Simulation summary

[r2SCAN meta-GGA] Ba2ReO3N (space group I4mm): total magnetic moment per formula unit = 0.00 μB
[PBE+D3(BJ)] Re2S3Te (space group P3m1): total magnetic moment per formula unit = 0.45 μB
[r2SCAN+rVV10] triclinic Hf7SiO16 (space group P1): total magnetic moment per formula unit = 0.00 μB
[DFT (PBE)] tetragonal OsNiTa2 (space group P4/nmm): total magnetic moment per formula unit = 0.00 μB